Calculated properties

r2SCAN with HSE06 band edges predicts that the F_{i} defect in monoclinic Ag2 F1 O3 P1 (C2/c) (remark: further charges may be stable) has a unpaired electrons (charge 0) of 1 and a unpaired electrons (charge -1) of 0.00. r2SCAN with HSE06 band edges predicts that the Sn_{Na} defect in rhombohedral Na1 O12 P3 Sn2 (R-3c) (remark: further charges may be stable) has a unpaired electrons (charge +3) of 0.00, a unpaired electrons (charge +2) of 1 and a unpaired electrons (charge +1) of 0.00. r2SCAN+rVV10 with HSE06 band edges predicts that the V_{Sc} defect in rhombohedral Sc1 Se3 Si1 (R-3) has a unpaired electrons (charge 0) of 1, a unpaired electrons (charge -1) of 0.00, a unpaired electrons (charge -2) of 1 and a unpaired electrons (charge -3) of 0.00. r2SCAN with HSE06 band edges predicts that the V_{Ir} defect in monoclinic Ge1 Ir1 Se1 (P21) (2a position with (x, y, z) = (0.28, 0.64, 0.04)) has a unpaired electrons (charge 0) of 1 and a unpaired electrons (charge -1) of 0.00. r2SCAN with HSE06 band edges gives the V_{Rh} defect in CoSb2-type RhP2 a unpaired electrons (charge 0) of 1 and a unpaired electrons (charge -2) of 1. r2SCAN with HSE06 band edges predicts that the V_{O} defect in monoclinic Ge3 Mg2 O8 (C2/m) (8j site at (0.11, 0.23, 0.87)) (remark: further charges may be stable) has a unpaired electrons (charge +2) of 0.00, a unpaired electrons (charge 0) of 0.00 and a unpaired electrons (charge -1) of 1. r2SCAN+rVV10 with HSE06 band edges predicts that the Cr_{Mg} defect in orthorhombic Mg1 Mo1 O6 Te1 (P21212) (remark: further charges may be stable) has a unpaired electrons (charge +3) of 1, a unpaired electrons (charge +1) of 3 and a unpaired electrons (charge 0) of 4. r2SCAN+rVV10 with HSE06 band edges gives the Ti_{Ge} defect in triclinic Ge4 S1 Se3 (P-1) (Wyckoff site 2i, x = 0.24, y = 0.62, z = 0.62) a unpaired electrons (charge +1) of 1, a unpaired electrons (charge 0) of 2 and a unpaired electrons (charge -1) of 3. r2SCAN with HSE06 band edges predicts that the Ce_{Cd} defect in tetragonal Cd1 P2 Si1 (I-42d) has a unpaired electrons (charge +1) of 1 and a unpaired electrons (charge 0) of 2. r2SCAN+rVV10 with HSE06 band edges gives the Nb_{Th} defect in beta-ThCl4 (remark: further charges may be stable) a unpaired electrons (charge +1) of 0.00, a unpaired electrons (charge 0) of 1, a unpaired electrons (charge -1) of 2 and a unpaired electrons (charge -2) of 3. r2SCAN+rVV10 with HSE06 band edges predicts that Ni on Cu's site in Cu2CdSiTe2Se2 (Fmm2) has a unpaired electrons (charge +1) of 2 and a unpaired electrons (charge 0) of 1. r2SCAN with HSE06 band edges predicts that the Cl_{O} defect in triclinic Mo1 O12 Se3 Y2 (P-1) (Wyckoff site 2i, x = 0.21, y = 0.17, z = 0.95) has a unpaired electrons (charge +1) of 0.00 and a unpaired electrons (charge 0) of 1. r2SCAN with HSE06 band edges predicts that the V_{O} defect in monoclinic Ag1 Ge1 O5 Sb1 (C2/c) (crystallographic site 4e, x/a = 0, y/b = 0.08, z/c = 0.25) has a unpaired electrons (charge 0) of 0.00 and a unpaired electrons (charge -1) of 1. r2SCAN with HSE06 band edges predicts that the Ga_{V} defect in orthorhombic Ga1 O4 V1 (Cmcm) has a unpaired electrons (charge +1) of 1, a unpaired electrons (charge 0) of 0.00, a unpaired electrons (charge -1) of 1 and a unpaired electrons (charge -2) of 0.00. r2SCAN with HSE06 band edges predicts that the N_{O} defect in 2H-AgCoO2 has a unpaired electrons (charge 0) of 1 and a unpaired electrons (charge -1) of 0.00. r2SCAN with HSE06 band edges predicts that the Ni_{Ga} defect in tetragonal Ag1 Ga1 S4 Si1 (I-4) (remark: further charges may be stable) has a unpaired electrons (charge +1) of 4, a unpaired electrons (charge 0) of 3, a unpaired electrons (charge -1) of 2 and a unpaired electrons (charge -2) of 1. r2SCAN with HSE06 band edges gives the V_{Ag} defect in triclinic Ag10 O13 Si4 (P-1) (Wyckoff site 2i, x = 0.21, y = 0.17, z = 0.56) (remark: further charges may be stable) a unpaired electrons (charge 0) of 1 and a unpaired electrons (charge -1) of 0.00. r2SCAN with HSE06 band edges gives F on O's site in SrVO2(SeO3)F (Pbca) (site 8c at 0.05 0.02 0.37) a unpaired electrons (charge +1) of 0.00 and a unpaired electrons (charge 0) of 1. r2SCAN with HSE06 band edges predicts that interstitial Ni in YAl3N4 (Cm) (remark: further charges may be stable) has a unpaired electrons (charge +3) of 1, a unpaired electrons (charge +2) of 2, a unpaired electrons (charge +1) of 1 and a unpaired electrons (charge 0) of 0.00. r2SCAN+rVV10 with HSE06 band edges predicts that the F_{Se} defect in rhombohedral Cd1 Mg1 Se2 (R3m) (3a position with (x, y, z) = (0, 0, 0.37)) has a unpaired electrons (charge +1) of 0.00, a unpaired electrons (charge 0) of 1 and a unpaired electrons (charge -1) of 0.00. r2SCAN with HSE06 band edges gives the Mg_{Be} defect in orthorhombic Be2 N3 P1 (Cmc21) (remark: further charges may be stable) a unpaired electrons (charge +1) of 1 and a unpaired electrons (charge 0) of 0.00. r2SCAN with HSE06 band edges predicts that the V_{Ta} defect in fergusonite HoTaO4 (C2/c) has a unpaired electrons (charge -5) of 0.00. r2SCAN+rVV10 with HSE06 band edges gives Li on Cd's site in CdS (P63mc) (site 2b at 1/3 2/3 0.83) a unpaired electrons (charge +1) of 0.00, a unpaired electrons (charge 0) of 1 and a unpaired electrons (charge -1) of 0.00. r2SCAN with HSE06 band edges predicts that the Eu_{Zr} defect in tetragonal O8 Ti1 Zr3 (I-42m) (2a position with (x, y, z) = (0, 0, 0)) has a unpaired electrons (charge 0) of 5, a unpaired electrons (charge -1) of 6 and a unpaired electrons (charge -2) of 7.